Simulation summary

[r2SCAN+rVV10] triclinic C₁₂H₁₃N₃O₃ (P-1): unit cell volume = 544.4 Å³, number of atoms in the cell = 62